First-principles data

Fe15Ni (space group Pm-3m); DFT (r2SCAN); vibrational entropy (50 K): 14 J/(mol K); vibrational entropy (100 K): 91 J/(mol K); vibrational entropy (200 K): 270 J/(mol K); vibrational entropy (298 K): 408 J/(mol K); vibrational entropy (600 K): 672 J/(mol K); vibrational entropy (1000 K): 874 J/(mol K)
Al3AgCo2 (space group P4/mmm, no. 123); PBEsol+DMFT; electronic heat capacity coefficient γ: 10.572 mJ/(mol K²)
lonsdaleite Ge; DFT (r2SCAN); mean linear thermal expansion coefficient at 300 K: 5.437 10⁻⁶/K; mean Grüneisen parameter at 300 K: 0.699; heat capacity at constant pressure at 300 K: 23.08 J/(mol K); entropy at 298.15 K: 31.43 J/(mol K) [experimental value: Ge (Fd-3m): linear thermal expansion coefficient = 5.8 10⁻⁶/K (p-type), Grüneisen parameter = 0.8 (298 K), standard entropy = 31 J/(mol K) (298 K); Ge (diamond, Fd-3m): heat capacity = 22.5 J/(mol K) (273 to 373 K)]
PbBaI (space group R-3m, no. 166); r2SCAN+rVV10; energy above hull: 75 meV/atom; cohesive energy: 3.56 eV/atom; states at Fermi level: 0.07 per eV per atom; unenhanced Sommerfeld coefficient: 0.45 mJ/(mol K²); density: 6.01 g/cm³; formation energy with spin-orbit coupling: -1.309 eV/atom